Task: estimate the r2SCAN result for NaSrLaZn₃O₆ [P2₁2₁2₁, No. 19].
Answer: unit-cell volume 636.0 Å³ and number of atoms in the cell 48

Q: What does r2SCAN give for Hg₂Zn₃Se₄Te [R3m, No. 160]?
A: The cell volume V (hexagonal axes) is 796.5 Å³, the number of formula units Z is 3 and the volume per atom is 26.55 Å³.

Task: estimate the PET-OMAD-S (machine-learned potential) result for In₅Ga₂P₇ [R3m, No. 160].
Answer: unit cell volume (hexagonal axes) 1003 Å³ and number of atoms in the cell 42

Q: What does SevenNet-0 (machine-learned potential) give for CSi₅ [P3m1, No. 156]?
A: The unit cell volume is 98.15 Å³ and the number of formula units Z is 1.

Q: What does PET-MAD-S 1.6 (machine-learned potential) give for Cd₂P₂O₇ [C2/m, No. 12]?
A: The unit-cell volume (22 atoms) is 274.2 Å³.

Task: estimate the HSE12s result for MgScIrCu [F4̄3m, No. 216].
Answer: unit cell volume (16 atoms) 256.4 Å³ and volume per atom 16.02 Å³

Q: What does PBE give for In [R3̄m, No. 166]?
A: The cell volume V (hexagonal axes) is 82.91 Å³ and the number of atoms in the cell is 3.

Task: estimate the GFN1-xTB (tight binding) result for GaInP2 [P3m1].
Answer: conventional cell volume (4 atoms) 96.46 Å³

Q: What does r2SCAN+rVV10 give for RbMnO₂ [Cmcm, No. 63]?
A: The conventional cell volume (16 atoms) is 297.8 Å³ and the volume per atom is 18.61 Å³.

Task: estimate the PET-MAD-S 1.6 (machine-learned potential) result for chalcopyrite CuGaS₂.
Answer: unit cell volume 298.3 Å³ and number of atoms in the cell 16

Task: estimate the rVV10 result for beta-MnS [F-43m].
Answer: unit cell volume (8 atoms) 163.9 Å³ and volume per atom 20.49 Å³

Q: What does PET-OMAD-S (machine-learned potential) give for HP3-SiS₂?
A: The conventional cell volume is 261.2 Å³ and the number of formula units Z is 4.

Task: estimate the r2SCAN result for Ba₂LuBiO₆ [R3̄, No. 148].
Answer: cell volume (hexagonal axes) 465.0 Å³, number of atoms in the cell 30 and volume per atom 15.50 Å³

Q: What does r2SCAN give for LaCu₂Si₂ [I4/mmm, No. 139]?
A: The unit cell volume (10 atoms) is 170.6 Å³.

Q: What does r2SCAN+U give for Co2As2O7 [C2/m]?
A: The unit cell volume (22 atoms) is 227.3 Å³.

Q: What does r2SCAN give for Si₂Se [Cmcm, No. 63]?
A: The volume of the unit cell is 282.6 Å³ and the number of formula units Z is 4.

Q: What does r2SCAN give for LiCo₃Ga₄ [Pmmm, No. 47]?
A: The unit cell volume is 96.96 Å³ and the number of formula units Z is 1.

Task: estimate the r2SCAN result for Cu₂HgIn₂Se₃S₂ [Cm, No. 8].
Answer: unit cell volume (Z = 2) 481.0 Å³

Q: What does PBE+rVV10L+U give for beta-MoO₃?
A: The unit cell volume is 213.5 Å³, the number of formula units Z is 4 and the volume per atom is 13.34 Å³.

Q: What does r2SCAN give for MgLaNi₂Si₂ [P3̄m1, No. 164]?
A: The cell volume is 101.7 Å³ and the number of atoms in the cell is 6.

Q: What does r2SCAN give for Mn₁₂Fe₁₇ [Fmm2, No. 42]?
A: The cell volume V is 1478 Å³ and the number of formula units Z is 4.

Task: estimate the GFN1-xTB (tight binding) result for Ga₆AlAs₆Sb [R3m, No. 160].
Answer: unit-cell volume (hexagonal axes, 42 atoms) 1026 Å³

Task: estimate the PBEsol result for Na2GaAlO4 [P-3m1].
Answer: volume of the conventional unit cell 94.24 Å³, number of formula units Z 1 and volume per atom 11.78 Å³

Q: What does GFN1-xTB (tight binding) give for 3R graphite (C)?
A: The volume of the conventional unit cell (hexagonal axes, 6 atoms) is 50.75 Å³ and the volume per atom is 8.459 Å³.

Task: estimate the PET-OMat-S (machine-learned potential) result for KPb₂ [Fd3̄m, No. 227].
Answer: volume of the conventional unit cell (24 atoms) 881.8 Å³

Q: What does PET-OMat-S (machine-learned potential) give for La₂Ta₃NbRu₆ [I4mm, No. 107]?
A: The unit cell volume is 437.7 Å³, the number of formula units Z is 2 and the volume per atom is 18.24 Å³.

Q: What does PBEsol give for PdGa₂ [Fm3̄m, No. 225]?
A: The unit cell volume is 205.5 Å³, the number of atoms in the cell is 12 and the volume per atom is 17.12 Å³.

Q: What does EAM (force field) give for FePd₃Cu [Cmcm, No. 63]?
A: The volume of the unit cell (Z = 4) is 273.5 Å³ and the volume per atom is 13.67 Å³.

Task: estimate the r2SCAN result for Cu₂PO₄ [I4̄2m, No. 121].
Answer: unit-cell volume 163.9 Å³, number of formula units Z 2 and volume per atom 11.71 Å³

Q: What does vdW-DF3-opt1 give for HfMo₂Mn [F4̄3m, No. 216]?
A: The unit cell volume is 242.7 Å³ and the number of formula units Z is 4.

Task: estimate the PBE result for Ni4TiSi3 [R3].
Answer: conventional cell volume (hexagonal axes, 24 atoms) 290.7 Å³

Task: estimate the HSE06+D3 result for chalcopyrite CuBSe₂.
Answer: unit cell volume 261.1 Å³, number of formula units Z 4 and volume per atom 16.32 Å³